{"formula": "CaCN₂", "sg": "R3̄m, rhombohedral", "case": "in the unit cell of CdCN₂", "xc": "r2SCAN", "hole mass (harmonic mean over directions) [m_e]": 0.788}